Task: estimate the r2SCAN result for MgHfNbC (space group P2/m) (1 + 1 superlattice).
Answer: average distance d_avg from Hf to the 3 nearest atoms 2.244 angstrom and average distance d_avg from Nb to the 3 nearest atoms 2.194 angstrom